Calculated properties

formula  space group  case  theory  remark  result  observed
monoclinic AuNb2S6  C2/m  -  r2SCAN+rVV10  -  single-crystal elastic constant C11 42.6 GPa; single-crystal elastic constant C12 10.1 GPa; single-crystal elastic constant C13 20.2 GPa; single-crystal elastic constant C22 201 GPa; single-crystal elastic constant C23 32.9 GPa; single-crystal elastic constant C33 168 GPa  -
Sc2RhGe2  C2/m  -  r2SCAN  -  worst-axis ρ_0λ 38.7 ×10⁻¹⁶ Ω m²  -
tetragonal VNb2Pt  P42/mmc  -  r2SCAN  -  net magnetization 0.2 μ_B/atom  -
Ca2Hg  Pnma  -  r2SCAN  -  free-carrier plasma energy without interband screening 2.91 eV; lowest unscreened intraband plasma energy over electric-field directions 2.22 eV; lowest plasmon frequency 7.54 eV; Q_LSP (−ε′/ε″) at 633 nm 0.87; solar absorptance of an opaque sample 34 %; T_lum (film thickness 10 nm) 41 %  -
monoclinic HfO2  P21/c  (Al(Hf) + La(Hf)) complex  HSE06  the host may rearrange around Al_Hf–La_Hf(0)  net magnetic moment of the defect with charge 0 0 μ_B  -
hexagonal HfZr2B6  P6/mmm  -  r2SCAN  -  unscreened plasma energy ħω_pl 4.6 eV; Fermi velocity v_F (rms) 0.96 ×10⁶ m/s; electronic density of states N(E_F) for both spin directions 0.09 per eV per atom; electron-phonon coupling strength 0.13; λ_tr 0.13; λ_tr-weighted median phonon energy 33 meV  -
fluorite-type SrCl2  -  -  PBEsol  -  isotropic modulus of rigidity 15.1 GPa; effective isotropic Young modulus Y 40.1 GPa; polycrystalline Poisson's ratio ν 0.325; single-crystal elastic constant C11 73.3 GPa; single-crystal elastic constant C12 20.6 GPa; single-crystal elastic constant C13 20.6 GPa  shear modulus = 14.41 GPa (fluorite, 298 K, Hill average of single-crystal constants, Brillouin scattering elastic constants), Poisson's ratio = 0.292, C11 = 70.2 GPa, C12 = 16.4 GPa
rhombohedral SrSn(IO3)6  R-3  -  r2SCAN  -  V_zz(Sr) 5.75 ×10²¹ V/m²; EFG asymmetry (Sr) 0.00; magnitude of the Sr quadrupole coupling constant 42.4 MHz; highest Sr NQR frequency 7.07 MHz; V_zz(Sn) -1.10 ×10²¹ V/m²; EFG asymmetry (Sn) 0.00  -
cubic Cr6SnP  Pm-3  -  PBEsol+DMFT  -  largest persistent d-electron local moment in the paramagnet 0.210 μ_B; max. instantaneous d moment 1.954 μ_B; quasiparticle mass enhancement 1.289  -
sphene (CaTiSiO5)  C2/c  V(O), site 4e at 0 0.07 0.25  r2SCAN with HSE06 band edges  further charges may be stable  free-to-bound emission linewidth at 300 K (hole capture in charge state +1) 0.75 eV  -
hexagonal NbRhZn  P-62m  -  r2SCAN  -  ε′(633 nm) 2.0; imaginary relative permittivity (2nk) at 633 nm 31  -
monoclinic Ba4GaI2Br  P2/m  -  r2SCAN+rVV10  -  DOS at E_F 0.37 per eV per atom  -
a-Si0.634B0.085N0.28:H (18 at.% H, mass density 2.011 g cm⁻³)  -  -  r2SCAN+rVV10  a learned potential made the glass; this method failed its lab check; its conductivities tend to be low  Allen–Feldman κ at 100 K 0.332 W/mK; Allen–Feldman κ at 150 K 0.453 W/mK; Allen–Feldman κ at 200 K 0.527 W/mK; Allen–Feldman κ at 250 K 0.575 W/mK; Allen–Feldman κ at 400 K 0.645 W/mK; Allen–Feldman κ at 500 K 0.665 W/mK  -
monoclinic Sn2Nb2O7  C2/c  (11-1) surface plane  r2SCAN+rVV10  -  surface energy per unit area 0.8 J/m^2  -
rhombohedral Sr6BiFe(BO3)6  R-3  -  r2SCAN+U  -  V_zz(Sr) -5.65 ×10²¹ V/m²; EFG asymmetry (Sr) 0.79; magnitude of the Sr quadrupole coupling constant 41.6 MHz; highest Sr NQR frequency 6.58 MHz; V_zz(Bi) -7.24 ×10²¹ V/m²; EFG asymmetry (Bi) 0.00  -
hexagonal ScAl3C3  P63/mmc  -  r2SCAN  -  high-frequency relative permittivity 9.91; ε_ionic 122; n 3.15; optical birefringence 0.155; normal-incidence reflectivity from ε_∞ 0.268; electronic polarizability 14.5 Å³ per formula unit  -
tetragonal TaTi2WMo2  P4/mmm  -  EAM (force field)  -  bulk modulus B_0 217 GPa  -
tetragonal Ag3Sn  I4/mmm  (112) surface plane, outermost layer Ag3Sn, subsurface Ag3Sn  r2SCAN  -  work function 4.5 eV  -
TiPtS3Se  P3m1  -  r2SCAN+D3(BJ)  -  D(E) averaged from about 0.2 eV below to about 0.2 eV above E_F 0.604 states/eV per atom; spin polarization near the Fermi level 43.27 %; maximum spin magnetic moment on a single atom 0.230 μ_B  -
orthorhombic DyZn3  Pnma  -  r2SCAN  -  Drude plasma frequency 3.74 eV; root-mean-square Fermi velocity 4.80 ×10⁵ m/s; resistivity–mean free path product (ρλ) 17.8 ×10⁻¹⁶ Ω m²; minimum plasma energy ħω_p 3.26 eV; maximum plasma energy ħω_p 4.17 eV; ρλ product along the best axis 14.1 ×10⁻¹⁶ Ω m²  -
triclinic AuSO4  P-1  -  r2SCAN+rVV10  -  energy above the convex hull 61 meV per atom; E_coh 3.93 eV atom⁻¹; density 5.74 g/cm^3; spin-orbit-corrected formation energy per atom -0.882 eV atom⁻¹  -
ZnAl2O4 spinel  Fd-3m  N on O's site, in the growth that favours it most  r2SCAN with HSE06 band edges  -  E_f(q = +3, E_F = E_VBM) 1.28 eV; E_f(q = +2, E_F = E_VBM) 1.15 eV; E_f(q = +1, E_F = E_VBM) 1.75 eV; E_f(q = 0, E_F = E_VBM) 2.99 eV; E_f(q = -1, E_F = E_VBM) 5.34 eV  -
ZnIn2GeN4  I-42m  (110) surface  r2SCAN  -  surface energy per unit area 1.7 J/m^2  -
trigonal KNiInCl6  P312  -  r2SCAN+U+rVV10 shifted to the HSE06 gap  -  threshold energy for direct absorption of 1 per micrometer 4.99 eV; calculated onset energy in excess of the band gap E_g 0.36 eV; threshold energy for direct absorption of 10 per micrometer 5.07 eV; α at 589 nm (direct transitions only) 0.00 per μm; ideal PCE at 0.5 μm absorber thickness (direct transitions only) 0.0 %  -
RbTl2IrBr6  Pmmn  -  r2SCAN+rVV10  -  average Bader volume per Rb atom 28.7 Å³; average Bader volume per Tl atom 33.5 Å³; average Bader volume per Ir atom 16.1 Å³; average Bader volume per Br atom 34.5 Å³  -
cubic Cr3Ir  Pm-3m  -  PBEsol  -  D(E) averaged from about 0.2 eV below to about 0.2 eV above E_F 1.262 states/eV per atom; ⟨v_F⟩ 4.088 10⁵ m/s; polycrystalline shear modulus in the Voigt-Reuss-Hill approximation 118.6 GPa; polycrystalline Young's modulus (Hill) 314.6 GPa; single-crystal elastic constant C11 401.1 GPa; single-crystal elastic constant C12 252.3 GPa  -
monoclinic Rh5Pt7  C2/m  Pd(Pt) (next to 6 Pt and 6 Rh), 1 in 21  optB88-vdW  doubtful: it includes the strain energy of another functional's geometry  substitutional energy 0.1 eV  -
hexagonal ScMgCu2  P63/mmc  -  r2SCAN  -  single-crystal elastic constant C11 134 GPa; single-crystal elastic constant C12 62.8 GPa; single-crystal elastic constant C13 56.3 GPa; single-crystal elastic constant C33 159 GPa; single-crystal elastic constant C44 33.1 GPa  -
trigonal Y3Ga5SnO14  P321  -  r2SCAN  has imaginary modes  frequency of the most unstable phonon mode -60 cm^-1; phonon cut-off frequency ν_max 759 cm^-1  -
V2RuIr  P21/m  -  r2SCAN  -  3d orbital population per V atom (occupied states) 3.8; vanadium 3d band centre (filled states only, Fermi level at zero) -2.35 eV; 4d orbital population per Ru atom (occupied states) 7.3; ruthenium 4d band centre (filled states only, Fermi level at zero) -3.01 eV; 5d orbital population per Ir atom (occupied states) 7.9; iridium 5d band centre (filled states only, Fermi level at zero) -3.66 eV  -
rhombohedral TlSmS2  R-3m  -  r2SCAN+rVV10  -  single-crystal elastic constant C11 92.7 GPa; single-crystal elastic constant C12 27.1 GPa; single-crystal elastic constant C13 33.3 GPa; single-crystal elastic constant C33 82.9 GPa; single-crystal elastic constant C44 29.8 GPa; single-crystal elastic constant C14 11.6 GPa  -
a-HfAlScON (24.6 at.% Hf, 10.2 at.% Al, 6.1 at.% Sc, 29.5 at.% O and 29.5 at.% N)  -  -  r2SCAN+rVV10  a learned potential made the glass  density 7.73 g/cm^3  -